## AgZnGaTe3 (Cm)
r2SCAN+rVV10 results
mean phonon frequency (Ag): 83 cm-1
mean phonon frequency (Zn): 138 cm-1
mean phonon frequency (Ga): 159 cm-1
mean phonon frequency (Te): 114 cm-1

## La4Rh3Zn (Pmm2)
r²SCAN results
bulk modulus: 66 GPa

## MgSn(AsO4)2 (C2/m)
r²SCAN results
rms displacement at 298 K (Mg, a): 0.083 Å
rms displacement at 298 K (Mg, b): 0.101 Å
rms displacement at 298 K (Mg, c): 0.079 Å
rms displacement at 298 K (Sn, a): 0.069 Å
rms displacement at 298 K (Sn, b): 0.067 Å
rms displacement at 298 K (Sn, c): 0.062 Å

## Tl3BaMn2F9 (P-3m1)
r2SCAN+U results
energy above hull: 58 meV/atom
density: 6.25 g/cm³
formation energy with spin-orbit coupling: -2.715 eV/atom